Calculated properties

mBEEF predicts that Nb₃AsP₂ (P6̄m2, hexagonal) has a unit cell volume of 96.71 Å³, a number of formula units Z of 1 and a volume per atom of 16.12 Å³. r2SCAN meta-GGA predicts that Co₂Si₃ (P4̄c2, tetragonal) has a unit cell volume of 238.6 Å³, a number of atoms in the cell of 20 and a volume per atom of 11.93 Å³. PET-MAD-S 1.6 (machine-learned potential) gives As₂S₅ (Fdd2, orthorhombic) a unit cell volume of 1703 Å³ and a number of formula units Z of 8. MACE-MPA-0 (machine-learned potential) gives TiTaNb₂C₄ (P4/mmm, tetragonal) a unit cell volume of 88.37 Å³ and a number of formula units Z of 1. r2SCAN meta-GGA predicts that MgSc₂HfO₆ (R3̄, rhombohedral) has a unit cell volume (hexagonal axes) of 360.7 Å³ and a number of formula units Z of 3. DFT (PBE) predicts that sinoite (Si₂N₂O) has a unit cell volume of 243.5 Å³ and a number of atoms in the cell of 20. PET-MAD-S 1.6 (machine-learned potential) gives In₄AlN₄Sb (R3m, rhombohedral) a unit cell volume (hexagonal axes) of 529.4 Å³, a number of atoms in the cell of 30 and a volume per atom of 17.65 Å³. r2SCAN meta-GGA predicts that ScMn₆Sn₂Ge₄ (P6/mmm, hexagonal) has a unit cell volume of 199.8 Å³ and a number of atoms in the cell of 13. r2SCAN+rVV10 predicts that Ge2SeCTe5 (P3m1) has a unit cell volume (9 atoms) of 225.3 Å³ and a volume per atom of 25.04 Å³. r2SCAN meta-GGA gives TiPt₉Al₂ (P4/mmm, tetragonal) a unit cell volume (Z = 1) of 177.8 Å³. r2SCAN meta-GGA gives alpha-SrGeO₃ a unit cell volume (Z = 12) of 958.8 Å³ and a volume per atom of 15.98 Å³. r2SCAN+SOC gives GeO₂ (Pbca, orthorhombic) a unit cell volume of 231.8 Å³ and a number of formula units Z of 8. DFT (PBE) gives TaN (P63/mmc) a unit cell volume of 43.69 Å³ and a number of atoms in the cell of 4. HSE06 hybrid DFT predicts that Ta₂C (P3̄1m, trigonal) has a unit cell volume of 123.4 Å³, a number of atoms in the cell of 9 and a volume per atom of 13.71 Å³. DFT (PBE) predicts that NbIrGe (Pnma, orthorhombic) has a unit cell volume of 190.2 Å³ and a number of formula units Z of 4. vdW-DF-cx predicts that rock-salt HfN has a unit cell volume (8 atoms) of 92.20 Å³ and a volume per atom of 11.52 Å³. r2SCAN+rVV10 gives Se₅S (C2/c, monoclinic) a unit cell volume of 664.8 Å³ and a number of formula units Z of 4. vdW-DF-C09 gives D022 TaAl₃ (I4/mmm, tetragonal) a unit cell volume (8 atoms) of 126.2 Å³ and a volume per atom of 15.77 Å³. r2SCAN meta-GGA predicts that Y₂O₂Se (P3̄m1, trigonal) has a unit cell volume of 86.55 Å³ and a number of formula units Z of 1. r2SCAN+rVV10 predicts that wurtzite MgTe has a unit cell volume of 133.6 Å³ and a number of formula units Z of 2. SevenNet-l3i5 (machine-learned potential) predicts that LaGa2 (Fd-3m) has a unit cell volume of 537.7 Å³ and a number of atoms in the cell of 24. EAM (force field) predicts that Ag2CoPb (Fm-3m) (remark: not the ground state) has a unit cell volume (Z = 4) of 300.6 Å³. WC predicts that Y₃Lu₃Al₂O₂ (Fmmm, orthorhombic) has a unit cell volume of 790.2 Å³ and a number of atoms in the cell of 40. r2SCAN meta-GGA predicts that AlTiSe₃ (Pnma, orthorhombic) has a unit cell volume (Z = 4) of 495.8 Å³.